compound	symmetry	theory	electrons per atom (filled shells, Ga 4p)	band centre from the Fermi level (filled shells, Ga 4p) [eV]
NiPt₉Ga₂	P4/mmm, No. 123	r2SCAN meta-GGA	2.1	-5.07